Calculated properties

When tetragonal Ge2SiO6 in P42/mnm (temperature: 300, grain: 20, mass of: Si, mass: 72.6) is calculated with Boltzmann equation in r²SCAN, with Si's mass set to 72.6, the share of κ_lat due to interband phonon tunnelling at 300 K (r2SCAN, Boltzmann equation, mass substitution on one element) is 2.28 %, the four-phonon contribution to the total scattering rate of heat-carrying phonons at 300 K with one element's mass modified (BTE, r2SCAN) is 2.2 %, the phonon mean free path at 50% cumulative lattice thermal conductivity at 300 K (BTE, r2SCAN, one element's mass changed) is 83.6 nm, the κ_L along a at 300 K (BTE, r2SCAN, one element's mass modified) is 37.20 W m-1 K-1, the κ_l,b (300 K, BTE, r2SCAN, mass substitution on one element) is 37.20 W m-1 K-1 and the κ_L along c at 300 K (r2SCAN BTE, mass of one atomic species changed) is 54.35 W m-1 K-1.
We ran Boltzmann equation in r²SCAN, with Li's mass set to 1 on Li2Ga7 in Cm (temperature: 300, mass of: Li, mass: 1.0) and found that its share of κ_lat due to interband phonon tunnelling at 300 K (r2SCAN, Boltzmann equation, mass substitution on one element) is 14.59 %, its four-phonon contribution to the total scattering rate of heat-carrying phonons at 300 K with one element's mass modified (BTE, r2SCAN) is 23.6 %, its phonon mean free path at 50% cumulative lattice thermal conductivity at 300 K (BTE, r2SCAN, one element's mass changed) is 54.8 nm, its κ_L along a at 300 K (BTE, r2SCAN, one element's mass modified) is 1.49 W m-1 K-1, its κ_l,b (300 K, BTE, r2SCAN, mass substitution on one element) is 1.79 W m-1 K-1 and its κ_L along c at 300 K (r2SCAN BTE, mass of one atomic species changed) is 1.43 W m-1 K-1.
We ran Boltzmann equation in r²SCAN, with Mg's mass set to 65.4 on Mg2TeSe in P-4m2 (temperature: 300, mass of: Mg, mass: 65.4) and found that its share of κ_lat due to interband phonon tunnelling at 300 K (r2SCAN, Boltzmann equation, mass substitution on one element) is 0.52 %, its four-phonon contribution to the total scattering rate of heat-carrying phonons at 300 K with one element's mass modified (BTE, r2SCAN) is 14.1 %, its phonon mean free path at 50% cumulative lattice thermal conductivity at 300 K (BTE, r2SCAN, one element's mass changed) is 110.8 nm, its κ_L along a at 300 K (BTE, r2SCAN, one element's mass modified) is 11.32 W m-1 K-1, its κ_l,b (300 K, BTE, r2SCAN, mass substitution on one element) is 11.32 W m-1 K-1 and its κ_L along c at 300 K (r2SCAN BTE, mass of one atomic species changed) is 9.65 W m-1 K-1.